{"formula": "Cu3VSe4", "sg": "P-43m", "xc": "DFT (r2SCAN)", "volume of the conventional unit cell [Å³]": 173.8, "number of atoms in the cell": 8}
{"formula": "Ga3AlNSb3", "sg": "R3m", "xc": "PET-MAD-S 1.6 (machine-learned potential)", "volume of the conventional unit cell (hexagonal axes) [Å³]": 591.1, "number of atoms in the cell": 24}